Computed values

Calculations on AcLi2PuSe4 in P2/m with r²SCAN+rVV10 yield a volume of 25.8 Å³/atom.
Calculations on FIn2La6N in Fm-3m with r²SCAN+rVV10 yield a field gradient Vzz (F) of 0.00 ×10²¹ V/m².